Simulation summary

Within r²SCAN, tetragonal intermetallic Co3AuAl4 (P4/mmm, No. 123) is found to have a N(EF) of 0.23 per eV per atom. tetragonal intermetallic VBe12 (I4/mmm, No. 139) was studied in r²SCAN, where its lightness (L*) equals 74, its color coordinate a* equals 2, its b* value equals -2 and its metric chroma C*ab equals 3. Na2SiSe3 (Cmc21) (+0.5% biaxial strain in the (001) plane) was studied in M08-HX, where its calculated minimum direct band gap equals 5.284 eV. Within r²SCAN, ZnPdScO4 (C2/c) is found to have a one-dimensional r.m.s. amplitude of vibration of zinc atoms at 0 K of 0.041 Å, a one-dimensional r.m.s. amplitude of vibration of palladium atoms at 0 K of 0.032 Å, a one-dimensional r.m.s. amplitude of vibration of scandium atoms at 0 K of 0.042 Å and a one-dimensional r.m.s. amplitude of vibration of oxygen atoms at 0 K of 0.054 Å. Within r²SCAN, LaPt2Au3 (Imm2) is found to have a PDOS(EF) of lanthanum 5d orbitals per eV per atom of La of 0.11, a PDOS(EF) of lanthanum 4f orbitals per eV per atom of La of 0.032, a PDOS(EF) of platinum 5d orbitals per eV per atom of Pt of 0.18 and a PDOS(EF) of gold 5d orbitals per eV per atom of Au of 0.044. orthorhombic intermetallic NbCoMo4 (Cmm2, No. 35) was studied in GGA-PBEsol, where its density of states within about 0.2 eV of the Fermi energy equals 0.765 states/eV per atom. rhombohedral La2InFeO6 (lanthanum indium iron oxide) (R-3, No. 148) was studied in r²SCAN (remark: not the ground state; without LO-TO splitting), where its maximum zone-center phonon frequency (no LO-TO splitting) equals 662 cm⁻¹. Within r2SCAN+U, BaVF5 (C2/c) is found to have a mean Ba Bader volume of 25.2 Å³, a mean V Bader volume of 8.0 Å³ and a mean F Bader volume of 16.8 Å³. Within r²SCAN, monoclinic ErO(OH) is found to have a mean Er Bader volume of 12.6 Å³, a mean O Bader volume of 13.7 Å³ and a mean H Bader volume of 2.4 Å³. amorphous Nb45Hf44Ta11 oxide was studied in r2SCAN+rVV10 (remark: a learned potential made the glass), where its glass-limit thermal conductivity at 300 K from Cahill's formula equals 0.86 W m⁻¹ K⁻¹, its Cahill–Pohl κ_min(T → ∞) equals 0.94 W m⁻¹ K⁻¹, its longitudinal sound velocity vl equals 4.54 km s⁻¹ and its transverse speed of sound equals 2.41 km s⁻¹. Pb3GeO8 (P2) (-4.5% biaxial strain in the (001) plane) was studied in r²SCAN, where its cell parameter a equals 4.641 Å, its cell parameter along the b axis equals 5.584 Å, its cell length c equals 5.547 Å, its mass per unit volume equals 9.508 g cm⁻³, its average nearest-neighbor distance equals 1.976 Å and its d_min(O–first shell) equals 1.853 Å. Within r²SCAN, CsCd2F6 (P-31m) is found to have a N(EF) of 0.48 per eV per atom. rutile-type MgH2 (at 600 K) was studied in r²SCAN, where its a-axis phonon thermal conductivity κph equals 13 W m⁻¹ K⁻¹, its b-axis lattice thermal conductivity equals 13 W m⁻¹ K⁻¹ and its κL,c equals 20 W m⁻¹ K⁻¹. rhombohedral Ce2SiBr2 (R-3m, No. 166) was studied in r2SCAN+rVV10, where its shortest Ce–Si bond length equals 3.01 Å and its shortest Ce–Br bond length equals 3.06 Å. monoclinic RbBaAsS4 (P21/m, No. 11) was studied in r2SCAN+rVV10, where its electron density-of-states effective mass equals 1.1 m_e, its effective density of states at the conduction band edge at 300 K equals 2.7e+19 cm^-3, its gap to the next-higher conduction band equals 0.34 eV, its effective mass of a hole (m*h) equals 1.1 m_e, its density-of-states mass md* for holes equals 2.7 m_e and its effective density of states in the valence band at 300 K equals 1.1e+20 cm^-3. Within r²SCAN, In5Ga4Bi2 (C2/m) is found to have a cell volume per atom of 26.2 Å^3/atom. Within HSE06 with spin–orbit coupling, hole transport in orthorhombic ordered Sr0.5Ca1.5Sn (Pmc21, No. 26) is found to have a maximum power factor per unit relaxation time (PF/τ) at 300 K of 4.5 ×10¹⁰ W/(m K² s), a maximum power factor per unit relaxation time (PF/τ) at 600 K of 9.8 ×10¹⁰ W/(m K² s) and a maximum power factor per unit relaxation time (PF/τ) at 900 K of 14 ×10¹⁰ W/(m K² s). Within r2SCAN+rVV10, monoclinic FeCrTe4 (iron chromium telluride) (P2/m, No. 10) is found to have a second-order elastic constant C46 of 9.7 GPa. Within r2SCAN+U+rVV10 shifted to the HSE06 gap, FrTiCl3 (C2/m) is found to have a calculated absorption onset energy minus bandgap of 0.38 eV, a direct-transition absorption onset at α = 10 × 10⁴ cm⁻¹ of 2.75 eV, an α_dir(589 nm) of 0.00 per μm and a theoretical maximum power conversion efficiency of a 0.5 μm thick solar cell from direct absorption of 8.2 %. Within r²SCAN, tetragonal La6Sn3O2 (lanthanum tin oxide) (I4/mmm, No. 139) is found to have a formation enthalpy of -1.70 eV per atom. Within r2SCAN+U, tetragonal Fr3WF8 (francium tungsten fluoride) (I-42m, No. 121) is found to have a μ_0M_s of 0.048 T. an YAg(111)/CaMg2Sb2(10-11) junction was studied in r2SCAN+rVV10, where its minimum atom–atom distance between film and substrate equals 2.64 Å and its interface dipole Δ equals 0.25 eV. rhombohedral intermetallic Sc3ZrFe8 (R3m, No. 160) was studied in r²SCAN, where its fractional change in magnetic moment per fractional change in volume equals 0.90 and its bulk modulus under hydrostatic loading equals 132 GPa. The O interstitial in cubic intermetallic Ta3W5 (Im-3m, No. 229) was studied in r²SCAN, where its O binding energy (one added atom) equals 1.48 eV, its relaxation volume of one O interstitial equals 8.3 Å³ and its change in total cell magnetisation on addition of one oxygen atom equals 0.00 μB. tetragonal Ba2Ir4Sn3Sb (barium iridium tin antimonide) (P-4m2, No. 115) was studied in r²SCAN, where its shortest Ir–Sb bond length equals 2.67 Å, its shortest Ir–Sn bond length equals 2.67 Å and its shortest Ba–Ir bond length equals 3.53 Å. Ti on CdTe(110) was studied in r2SCAN with HSE06 band edges (remark: this method failed a lab check: a barrier's change between two contacts on one III–V crystal; this method failed a lab check: a barrier's change between two nitrides or other such compounds on Si or Ge), where its electron barrier height equals -0.151 eV and its hole barrier height equals 1.39 eV. Experimentally, Ti on CdTe has a Schottky barrier for holes of 1.15 eV. Within r²SCAN, tetragonal intermetallic Pd4Au3Bi (I4/mmm, No. 139) is found to have an average partial charge on palladium by Bader partitioning of -0.04 e, an average partial charge on gold by Bader partitioning of -0.18 e and an average partial charge on bismuth by Bader partitioning of 0.72 e. C10H6N2O4 (C2/c) was studied in r2SCAN with spin–orbit coupling, where its energy separation of the spin-split valence bands equals 0.00 meV, its linear-in-k valence-band spin-splitting parameter equals 0.00 eV Å, its conduction-band spin splitting Δc equals 0.00 meV and its linear spin-splitting coefficient of the conduction band equals 0.00 eV Å. orthorhombic ordered In0.5Al0.5N (Pmc21, No. 26) (at 600 K) was studied in r²SCAN, where its a-axis phonon thermal conductivity κph equals 39 W m⁻¹ K⁻¹, its b-axis lattice thermal conductivity equals 24 W m⁻¹ K⁻¹ and its κL,c equals 25 W m⁻¹ K⁻¹. trigonal intermetallic NbVW (P-3m1, No. 164) (+3.6% shear strain between [0001] and [1-100]) was studied in r²SCAN, where its min. optical phonon freq. at Γ (imag. as negative) equals 132.0 cm⁻¹. monoclinic HfTe3 (hafnium telluride) (P21/m, No. 11) was studied in r2SCAN+rVV10, where its interlayer sliding barrier equals 2.46 meV/Å^2 and its interlayer slip barrier (harder-to-shear interface if there are two) equals 2.46 meV/Å^2. Within r²SCAN, alpha-quartz SiO2 (P3221) (remark: signs depend on the cell's orientation) is found to have a second harmonic generation (SHG) coefficient d11 of 0.34 pm/V.